Computed values

monoclinic Sc4Pd3Au2 (C2/m) was studied in r2SCAN, where its position of the reflectivity dip equals 480 nm and its reflectivity at the dip equals 35 %.

trigonal ZrPd3Zn2 (P-3m1) was studied in r2SCAN, where its position of the reflectivity dip equals 440 nm and its reflectivity at the dip equals 40 %.

tetragonal Ca2MgNi3As4 (P-4m2) was studied in r2SCAN, where its position of the reflectivity dip equals 580 nm and its reflectivity at the dip equals 24 %.

Within r2SCAN, tetragonal Ca2Pd4GaSb3 (P-4m2) is found to have a position of the reflectivity dip of 430 nm and a reflectivity at the dip of 26 %.

Within r2SCAN, Ru2Rh6Pt (C2/m) is found to have a position of the reflectivity dip of 390 nm and a reflectivity at the dip of 75 %.

Ti2Co3Ni3 (Pmmm) was studied in r2SCAN, where its position of the reflectivity dip equals 480 nm and its reflectivity at the dip equals 62 %.

orthorhombic La4BiSe2S (Imma) was studied in r²SCAN+rVV10, where its position of the reflectivity dip equals 670 nm and its reflectivity at the dip equals 17 %.

cubic LaPt4Zn (F-43m) was studied in r2SCAN, where its position of the reflectivity dip equals 680 nm and its reflectivity at the dip equals 50 %.

Within r2SCAN, orthorhombic Y2ZrAl (Imm2) is found to have a position of the reflectivity dip of 650 nm and a reflectivity at the dip of 53 %.

Sc2VFe3 (P63/mmc) was studied in r2SCAN, where its position of the reflectivity dip equals 440 nm and its reflectivity at the dip equals 50 %.

Within r2SCAN, orthorhombic ScZnGa2 (Cmcm) is found to have a position of the reflectivity dip of 520 nm and a reflectivity at the dip of 54 %.

Within r2SCAN, tetragonal Zr2PdSb3 (P-4m2) is found to have a position of the reflectivity dip of 470 nm and a reflectivity at the dip of 44 %.